Simulation summary

1. dolomite CaMgC₂O₆ (R3̄), at 4 GPa: HSE06@PBE calculated smallest direct gap 7.763 eV
2. Fe1 H1 Mg3 O5 (P3̄m1): r2SCAN+rVV10 density 3.61 g/cc, ΔE vs. competing phases 60 meV per atom, atomisation energy per atom 5.06 eV per atom
3. TaMoCN (P3m1): DFT (PBEsol) density of states within about 0.2 eV of the Fermi energy 0.263 states/eV per atom, ⟨v_F⟩ 3.708 10⁵ m/s, Drude plasma energy ħω_p along the c axis 3.337 eV, orientation-averaged ρλ product 21.89 10⁻¹⁶ Ω m², in-plane ρλ product 22.02 10⁻¹⁶ Ω m², c-axis resistivity–mean free path product 21.65 10⁻¹⁶ Ω m²
4. Cl1 Li1 (I4/mmm): PBE0@PBE calculated band gap E_g 7.85 eV [lab value: Cl1 Li1 (phase not stated): band gap 9.4 eV (minimum gap)]